At the r2SCAN+rVV10 with HSE06 band edges level, the BaNb₄O₆(001)/In₄Se₃(010) contact (remark: this method failed a lab check: a barrier's change between two metals on one substrate) shows a Schottky barrier to the conduction band of 0.12 eV and a Schottky barrier to the valence band of 0.50 eV.